Computed values

Ag2HgGeS4 [I-42m] by HSE06+SOC -> undoped carriers of each sign (900 K) 2.6e+16 per cm³
Sr8P5F [I-4] by r2SCAN+SOC -> undoped carriers of each sign (900 K) 1.9e+16 per cm³